DFT results

We ran r²SCAN+rVV10 with HSE06 band edges on a NbS₂ contact to 1L ZrSe₂ (remark: this method failed a lab check: a barrier's change between two contacts, against spectra) and found that its n-type SBH is 1.03 eV and its p-type SBH is 0.0142 eV.
We ran r²SCAN+U on ZnFeVO4 [C2/m] and found that its shear modulus μ is 70.7 GPa, its Young's modulus is 188 GPa, its Poisson coefficient is 0.33, its density is 5.25 g/cc, its bulk modulus of elasticity is 186 GPa and its universal anisotropy is 0.33.
We ran r2SCAN meta-GGA on the praseodymium rhodium boride PrRh₃B₂ [P6/mmm, #191] and found that its a-axis resistivity at 300 K is 85 μΩ-cm and its resistivity ρ_c at T = 300 K is 17 μΩ-cm.
When a molybdenum self-interstitial (Moᵢ) in zirconium molybdenum oxide ZrMo₂O₈ [C2/m, #12] (in the growth that favours it most) is calculated with r²SCAN+rVV10 with HSE06 band edges (remark: further charges may be stable), the formation energy E_f of the defect with charge 0 for a Fermi level at the top of the valence band is 5.24 eV.
When Na3Ce2NpN6 [C2/m] is calculated with r2SCAN meta-GGA, the electron effective mass is 27.00 mₑ.
We ran r²SCAN+U on Ca₂FeO₃Cl [P4/nmm, #129] and found that its conduction-band effective mass parallel to the ab plane is 13 mₑ.
We ran r²SCAN+rVV10 shifted to the HSE06 gap on the bismuth gallium telluride BiGaTe [Cm, #8] and found that its n(0) is 3.22, its ε_∞ is 10.4, its index of refraction at 589 nm is 4.00, its long-wavelength refractive-index anisotropy is 0.239, its optical birefringence at 589 nm is 0.480 and its direct absorption edge (α = 1 μm⁻¹) is 1.64 eV.
We ran r2SCAN meta-GGA on Sc2HfNi9 [P63/mmc] and found that its net spin moment is 0.08 μ_B/atom.